- NiIr2Si2 [P-3m1]: optB88-vdW cell volume V 70.00 Å³, number of formula units Z 1
- Hf6CrAl2 [P-62m]: r2SCAN meta-GGA cell volume V 180.2 Å³, number of formula units Z 1, volume per atom 20.02 Å³
- Ti3TaSn2 [P-3m1]: SevenNet-l3i5 (machine-learned potential) cell volume V 111.1 Å³, number of formula units Z 1
- full-Heusler Fe2NbAl [Fm-3m]: r2SCAN meta-GGA cell volume V 202.7 Å³, number of formula units Z 4
- Al2Ga2As3Sb [Pmm2]: DFT (PBEsol) cell volume V (8 atoms) 194.0 Å³, volume per atom 24.26 Å³
- MgCdAsCl [P3m1]: r2SCAN meta-GGA cell volume V 112.1 Å³, number of atoms in the cell 4
- Au3Cu [P63/mmc]: DFT (PBEsol) cell volume V 125.6 Å³, number of formula units Z 2
- SiTe2 [P63mc]: r2SCAN+D4 cell volume V (6 atoms) 168.1 Å³
- Co2Ag2As [Cccm]: DFT (PBE) cell volume V 300.2 Å³, number of atoms in the cell 20
- Zr23IrN12 [Pmm2]: r2SCAN meta-GGA cell volume V 573.1 Å³, number of atoms in the cell 36
- CdMnO3 [I4/mcm]: DFT (PBE) cell volume V 211.6 Å³, number of formula units Z 4
- Sr4Al6O12S [I-43m]: DFT (PBEsol) cell volume V 796.0 Å³, number of formula units Z 2, volume per atom 17.30 Å³
- CaTiSb2 [R3m]: r2SCAN meta-GGA cell volume V (hexagonal axes) 320.6 Å³, number of formula units Z 3
- Bi2O2Se [I4/mmm]: PBE0 cell volume V (10 atoms) 183.9 Å³, volume per atom 18.39 Å³
- C7H7IN2O [P-1]: rVV10 cell volume V (36 atoms) 410.9 Å³, volume per atom 11.41 Å³
- Na2YInI6 [R3]: DFT-LDA cell volume V (hexagonal axes, 30 atoms) 1117 Å³, volume per atom 37.24 Å³
- MgCdSn2O6 [Pmc21]: DFT (PBE) cell volume V 241.3 Å³, number of atoms in the cell 20
- Si2AsP3O14 [P1]: DFT (PBEsol) cell volume V (20 atoms) 196.1 Å³
- Pt3CuGe6 [R-3m]: PET-OMat-S (machine-learned potential) cell volume V (hexagonal axes) 542.7 Å³, number of atoms in the cell 30
- hexagonal YPdAl: r2SCAN meta-GGA cell volume V (9 atoms) 178.6 Å³, volume per atom 19.84 Å³
- Sr3AlO [Pm-3m]: HSE12 cell volume V (Z = 1) 137.7 Å³
- UPt2Zn4 [P42/mnm]: r2SCAN meta-GGA cell volume V (Z = 2) 237.3 Å³
- LiC5O4N2H3·H2O [P1]: r2SCAN+rVV10 cell volume V 164.2 Å³, number of formula units Z 1
- ZrCuSn [P63mc]: MACE-MPA-0 (machine-learned potential) cell volume V (Z = 2) 114.0 Å³